DFT results

r²SCAN+SOC gives Y3TiO in Pm-3m (on the lattice of Y3ZrO) a calculated bandgap of 0.00 eV.

DFT-r2SCAN predicts that beta-USi2 in P6/mmm has an enthalpy of formation of -0.42 eV atom⁻¹. Measurements on USi2 (phase not stated) find a formation enthalpy of -129.8 kJ/mol (298 K).

DFT-r2SCAN predicts that MgZr2Pt9 in P4/mmm, #123 has an imaginary part of the interband dielectric function at 0.5 eV of 29, an imaginary part of the interband dielectric function at 0.75 eV of 20, an imaginary part of the interband dielectric function at 1 eV of 19, an imaginary part of the interband dielectric function at 1.25 eV of 22, an imaginary part of the interband dielectric function at 1.5 eV of 25 and an imaginary part of the interband dielectric function at 2 eV of 39.

DFT-r2SCAN gives Na4WO5 in P-1 an energy of the self-trapped electron level below the conduction band edge of 2.02 eV and an electron self-trapping energy of 0.87 eV.

rMS-RPBEl predicts that zinc blende ZnTe (uniaxially strained by +1.5% along [111], zero transverse strain) has an energy relative to the unstrained structure of 2.448 meV/atom and a uniaxial stress (tension positive) of 1.603 GPa.

r²SCAN+U predicts that K3SrNi2F9 in P-3m1, #164 has a me* of 22.00 m_e.

DFT-HSE06 gives La3YAg4Te8 in P1 a volume per atom of 32.4 A^3/atom.

r²SCAN+rVV10 gives SrCaZnAs2 in Cmc2_1, #36 a Zn–As nearest-neighbor distance of 2.53 angstrom, a Ca–As nearest-neighbor distance of 2.89 angstrom and a Sr–As nearest-neighbor distance of 3.10 angstrom.

DFT-HSE06 predicts that CsK2InCl4 in P2/m, #10 has a volume per atom of 35.2 A^3/atom.

r²SCAN+rVV10 and r²SCAN predicts that La3AuSiSe7 in P63 has a single-crystal elastic constant C11 of 102 GPa, a single-crystal elastic constant C12 of 35.8 GPa, a single-crystal elastic constant C13 of 41.1 GPa, a single-crystal elastic constant C33 of 105 GPa and a single-crystal elastic constant C44 of 29.7 GPa.

DFT-PBEsol predicts that NbIr in P2/m, #10 has a near-Fermi-level density of states (DOS, window half-width ≈ 0.2 eV) of 0.991 states/eV per atom.

r²SCAN+rVV10 gives RbTl2CdCl5 in Immm an electric field gradient Vzz at Rb of 2.00 ×10²¹ V/m², an asymmetry parameter of the electric field gradient at Rb of 0.77, a Rb NQCC (absolute value) of 6.46 MHz, a highest NQR transition frequency for Rb of 3.53 MHz, an electric field gradient Vzz at Tl of -7.47 ×10²¹ V/m² and an asymmetry parameter of the electric field gradient at Tl of 0.27.